Calculated properties

Formula & Space group & Functional & Result \\
\hline
Ho$_2$MgSe$_4$ spinel & - & r2SCAN+rVV10 & electrons per atom (filled shells, Ho 5d) 1.8; electrons per atom (filled shells, Se 4p) 4.9; band centre from the valence band top (filled shells, Se 4p) -1.80 eV \\
Zn$_3$GaAl$_{12}$ & P4/mmm & r2SCAN & electrons per atom (filled shells, Zn 3d) 9.9; band centre from the Fermi level (filled shells, Zn 3d) -7.95 eV; electrons per atom (filled shells, Ga 4s) 1.1; band centre from the Fermi level (filled shells, Ga 4s) -5.87 eV; electrons per atom (filled shells, Ga 4p) 2.2; band centre from the Fermi level (filled shells, Ga 4p) -4.39 eV \\
Rh3Zn2Ge & Cmmm & r2SCAN & electrons per atom (filled shells, Rh 4d) 8.6; band centre from the Fermi level (filled shells, Rh 4d) -2.68 eV; electrons per atom (filled shells, Zn 3d) 10; band centre from the Fermi level (filled shells, Zn 3d) -7.26 eV; electrons per atom (filled shells, Ge 4s) 1.3; band centre from the Fermi level (filled shells, Ge 4s) -10.10 eV \\
Na$_3$NbSe$_4$ & P-43m & r2SCAN+rVV10 & electrons per atom (filled shells, Nb 4d) 3.9; electrons per atom (filled shells, Se 4p) 4.8; band centre from the valence band top (filled shells, Se 4p) -1.10 eV \\
Fe2TaSi & Cmcm & r2SCAN & electrons per atom (filled shells, Fe 3d) 6.8; band centre from the Fermi level (filled shells, Fe 3d) -2.51 eV; electrons per atom (filled shells, Ta 5d) 4.2; band centre from the Fermi level (filled shells, Ta 5d) -2.74 eV; electrons per atom (filled shells, Si 3p) 3.1; band centre from the Fermi level (filled shells, Si 3p) -4.42 eV \\
Sr$_7$SnP$_6$ & Ibam & r2SCAN+rVV10 & electrons per atom (filled shells, Sn 5s) 1.2; band centre from the valence band top (filled shells, Sn 5s) -8.14 eV; electrons per atom (filled shells, Sn 5p) 2.4; electrons per atom (filled shells, P 3p) 4.7; band centre from the valence band top (filled shells, P 3p) -1.08 eV \\
Ba$_2$AgZn$_3$Sb$_4$ & P-4m2 & r2SCAN+rVV10 & electrons per atom (filled shells, Sb 5s) 1.8; band centre from the Fermi level (filled shells, Sb 5s) -9.71 eV; electrons per atom (filled shells, Sb 5p) 4.4; band centre from the Fermi level (filled shells, Sb 5p) -3.05 eV \\
C$_8$H$_{24}$Cl$_2$S$_2$Sb$_2$Sn & P2$_1$/c & r2SCAN+rVV10 & electrons per atom (filled shells, Sn 5s) 1.2; band centre from the valence band top (filled shells, Sn 5s) -6.77 eV; electrons per atom (filled shells, Sn 5p) 1.8; electrons per atom (filled shells, C 2p) 3.6; band centre from the valence band top (filled shells, C 2p) -4.51 eV; electrons per atom (filled shells, Sb 5s) 1.2 \\
CrPd2Pt9 & P4/mmm & r2SCAN & electrons per atom (filled shells, Cr 3d) 4.8; band centre from the Fermi level (filled shells, Cr 3d) -2.23 eV; electrons per atom (filled shells, Pd 4d) 9.2; band centre from the Fermi level (filled shells, Pd 4d) -2.79 eV; electrons per atom (filled shells, Pt 5d) 8.9; band centre from the Fermi level (filled shells, Pt 5d) -3.43 eV \\
Ce$_6$TaO$_{12}$ & R-3 & r2SCAN+U & electrons per atom (filled shells, O 2p) 4.8; band centre from the Fermi level (filled shells, O 2p) -4.19 eV \\
PbLu$_2$Se$_4$ & Pnma & r2SCAN+rVV10 & electrons per atom (filled shells, Pb 6s) 2.0; band centre from the valence band top (filled shells, Pb 6s) -7.18 eV; electrons per atom (filled shells, Pb 6p) 1.5; electrons per atom (filled shells, Lu 5d) 1.9; electrons per atom (filled shells, Lu 4f) 14; band centre from the valence band top (filled shells, Lu 4f) -4.31 eV \\
Ti$_4$GaGe$_7$ & I-4m2 & r2SCAN & electrons per atom (filled shells, Ti 3d) 3.1; band centre from the Fermi level (filled shells, Ti 3d) -2.01 eV; electrons per atom (filled shells, Ga 4s) 1.1; band centre from the Fermi level (filled shells, Ga 4s) -6.74 eV; electrons per atom (filled shells, Ga 4p) 2.2; band centre from the Fermi level (filled shells, Ga 4p) -4.46 eV \\
ordered Hf$_{0.2}$Zr$_{0.8}$ & Imma & r2SCAN & electrons per atom (filled shells, Hf 5d) 2.9; band centre from the Fermi level (filled shells, Hf 5d) -1.46 eV; electrons per atom (filled shells, Zr 4d) 3.1; band centre from the Fermi level (filled shells, Zr 4d) -1.44 eV \\
LaRhZnGe2 & I-4m2 & r2SCAN & electrons per atom (filled shells, Zn 3d) 9.9; band centre from the Fermi level (filled shells, Zn 3d) -7.60 eV; electrons per atom (filled shells, Ge 4s) 1.4; band centre from the Fermi level (filled shells, Ge 4s) -9.00 eV; electrons per atom (filled shells, Ge 4p) 3.1; band centre from the Fermi level (filled shells, Ge 4p) -3.14 eV \\
ZrFe$_3$Co$_3$Ga$_6$ & P-1 & r2SCAN & electrons per atom (filled shells, Zr 4d) 3.2; band centre from the Fermi level (filled shells, Zr 4d) -2.48 eV; electrons per atom (filled shells, Fe 3d) 6.7; band centre from the Fermi level (filled shells, Fe 3d) -2.82 eV; electrons per atom (filled shells, Co 3d) 7.8; band centre from the Fermi level (filled shells, Co 3d) -2.67 eV \\
Sr2NiBiN & P4/mmm & r2SCAN & electrons per atom (filled shells, Ni 3d) 8.7; band centre from the Fermi level (filled shells, Ni 3d) -2.07 eV; electrons per atom (filled shells, Bi 6s) 1.8; band centre from the Fermi level (filled shells, Bi 6s) -10.49 eV; electrons per atom (filled shells, Bi 6p) 4.4; band centre from the Fermi level (filled shells, Bi 6p) -1.96 eV \\
Sc6Ni5Al & Cmmm & r2SCAN & electrons per atom (filled shells, Sc 3d) 1.9; band centre from the Fermi level (filled shells, Sc 3d) -2.06 eV; electrons per atom (filled shells, Ni 3d) 8.9; band centre from the Fermi level (filled shells, Ni 3d) -2.03 eV; electrons per atom (filled shells, Al 3p) 2.7; band centre from the Fermi level (filled shells, Al 3p) -2.47 eV \\
(H6IO6)(HSO4) & P-1 & r2SCAN+rVV10 & electrons per atom (filled shells, O 2p) 4.9; band centre from the valence band top (filled shells, O 2p) -2.86 eV \\
Ti2AuN & P63/mmc & r2SCAN & electrons per atom (filled shells, Ti 3d) 2.7; band centre from the Fermi level (filled shells, Ti 3d) -2.60 eV; electrons per atom (filled shells, Au 5d) 9.6; band centre from the Fermi level (filled shells, Au 5d) -4.90 eV; electrons per atom (filled shells, N 2p) 4.1; band centre from the Fermi level (filled shells, N 2p) -5.66 eV \\
FrPb$_2$F$_5$ & I4/mmm & r2SCAN+rVV10 & electrons per atom (filled shells, Pb 6s) 1.8; band centre from the valence band top (filled shells, Pb 6s) -4.97 eV; electrons per atom (filled shells, Pb 6p) 0.8; band centre from the valence band top (filled shells, Pb 6p) -3.48 eV; electrons per atom (filled shells, F 2p) 5.7; band centre from the valence band top (filled shells, F 2p) -2.69 eV \\
Sr$_3$Rh$_4$Ge$_4$ & I-43m & r2SCAN & electrons per atom (filled shells, Rh 4d) 8.5; band centre from the Fermi level (filled shells, Rh 4d) -2.71 eV; electrons per atom (filled shells, Ge 4s) 1.5; band centre from the Fermi level (filled shells, Ge 4s) -8.94 eV; electrons per atom (filled shells, Ge 4p) 3.1; band centre from the Fermi level (filled shells, Ge 4p) -2.99 eV \\
Ce$_2$UNpN$_6$ & P2$_1$/c & r2SCAN & electrons per atom (filled shells, U 5f) 2.6; band centre from the Fermi level (filled shells, U 5f) -2.74 eV; electrons per atom (filled shells, Np 6d) 1.8; band centre from the Fermi level (filled shells, Np 6d) -4.23 eV; electrons per atom (filled shells, Np 5f) 3.7; band centre from the Fermi level (filled shells, Np 5f) -2.36 eV \\
BaAuIn$_6$ & P4/mmm & r2SCAN & electrons per atom (filled shells, Ba 5p) 6.0; band centre from the Fermi level (filled shells, Ba 5p) -14.25 eV; electrons per atom (filled shells, Au 5d) 9.6; band centre from the Fermi level (filled shells, Au 5d) -5.10 eV; electrons per atom (filled shells, In 5s) 1.1; band centre from the Fermi level (filled shells, In 5s) -5.76 eV \\
Cs$_3$PaF$_8$ & C2/c & r2SCAN & electrons per atom (filled shells, Cs 5p) 5.9; band centre from the valence band top (filled shells, Cs 5p) -4.47 eV; electrons per atom (filled shells, Pa 6d) 1.3; band centre from the valence band top (filled shells, Pa 6d) -2.30 eV; electrons per atom (filled shells, Pa 5f) 1.3; band centre from the valence band top (filled shells, Pa 5f) -1.39 eV \\
Cs$_2$Cu$_3$CrF$_{12}$ & R-3m & r2SCAN+U & electrons per atom (filled shells, Cs 5p) 6.0; band centre from the valence band top (filled shells, Cs 5p) -5.66 eV; electrons per atom (filled shells, Cu 3d) 9.1; band centre from the valence band top (filled shells, Cu 3d) -2.59 eV; electrons per atom (filled shells, Cr 3d) 3.7; band centre from the valence band top (filled shells, Cr 3d) -3.25 eV \\
ScMn$_2$Co$_9$ & R-3m & r2SCAN & electrons per atom (filled shells, Sc 3d) 1.9; band centre from the Fermi level (filled shells, Sc 3d) -2.45 eV; electrons per atom (filled shells, Mn 3d) 5.6; band centre from the Fermi level (filled shells, Mn 3d) -2.55 eV; electrons per atom (filled shells, Co 3d) 7.8; band centre from the Fermi level (filled shells, Co 3d) -2.93 eV \\
IrPt$_3$Zn$_4$ & P4/mmm & r2SCAN & electrons per atom (filled shells, Ir 5d) 8.4; band centre from the Fermi level (filled shells, Ir 5d) -2.33 eV; electrons per atom (filled shells, Pt 5d) 9.3; band centre from the Fermi level (filled shells, Pt 5d) -3.29 eV; electrons per atom (filled shells, Zn 3d) 10; band centre from the Fermi level (filled shells, Zn 3d) -7.24 eV \\
Ca$_9$Ge$_3$N$_2$ & P-3m1 & r2SCAN & electrons per atom (filled shells, Ge 4s) 1.7; band centre from the Fermi level (filled shells, Ge 4s) -7.13 eV; electrons per atom (filled shells, Ge 4p) 4.3; band centre from the Fermi level (filled shells, Ge 4p) -0.80 eV; electrons per atom (filled shells, N 2p) 4.9; band centre from the Fermi level (filled shells, N 2p) -1.99 eV \\
Th5Sn3 & P63/mcm & r2SCAN & electrons per atom (filled shells, Th 6d) 2.9; band centre from the Fermi level (filled shells, Th 6d) -1.56 eV; electrons per atom (filled shells, Th 5f) 0.4; band centre from the Fermi level (filled shells, Th 5f) -1.16 eV; electrons per atom (filled shells, Sn 5s) 1.3; band centre from the Fermi level (filled shells, Sn 5s) -7.28 eV \\
Ag7Te3S & Cm & r2SCAN & electrons per atom (filled shells, S 3p) 5.0; band centre from the Fermi level (filled shells, S 3p) -3.13 eV \\
C$_{30}$H$_{20}$Cl$_2$ & P-1 & r2SCAN+rVV10 & electrons per atom (filled shells, C 2p) 3.1; electrons per atom (filled shells, H 1s) 0.7; band centre from the valence band top (filled shells, H 1s) -6.52 eV; electrons per atom (filled shells, Cl 3p) 5.1; band centre from the valence band top (filled shells, Cl 3p) -4.16 eV \\
LiY$_2$Ir & Fm-3m & r2SCAN & electrons per atom (filled shells, Y 4d) 2.2; band centre from the Fermi level (filled shells, Y 4d) -1.92 eV; electrons per atom (filled shells, Ir 5d) 8.1; band centre from the Fermi level (filled shells, Ir 5d) -2.56 eV \\